DFT results

1. Zn₅Ni₅Sr₂ (Pmmm, No. 47): r2SCAN unscreened free-electron (Drude) plasma energy 4.38 eV, minimum Drude plasma frequency over polarization directions 3.06 eV, lowest plasmon excitation energy 11.76 eV, plasmonic quality factor −ε1/ε2 at 633 nm 0.65, solar energy absorption of an opaque layer 36 %, visible light transmittance of a 10 nm film 37 %
2. copper metaborate CuB₂O₄(110) surface, terminated by O over CuBO, from the bulk band edges: HSE06 VBM depth below vacuum 8.8 eV
3. ZnMgSeS (P3m1, No. 156): r2SCAN one-dimensional rms displacement of Mg atoms at 298 K 0.114 Å, one-dimensional rms displacement of Zn atoms at 298 K 0.114 Å, one-dimensional rms displacement of Se atoms at 298 K 0.101 Å, one-dimensional rms displacement of S atoms at 298 K 0.104 Å
4. BaMg3Ag (P63/mmc): r2SCAN avg. Bader vol. (Ba) 32.6 Å3, avg. Bader vol. (Mg) 21.4 Å3, avg. Bader vol. (Ag) 44.8 Å3